Simulation summary

Calculations on MnInTaO6 in No. 102 with r2SCAN+U and HSE06 yield an ω_LO,max of 809 cm⁻¹.